Computed values

rhombohedral Sc3In2N5 (scandium indium nitride) (space group R-3m, no. 166) by DFT-PBEsol -> unit cell volume (hexagonal axes) 352.4 Å³, number of formula units Z 3, volume per atom 11.75 Å³
HfPtS2Se2 (space group Pm) by optB88-vdW -> unit cell volume 132.8 Å³, number of atoms in the cell 6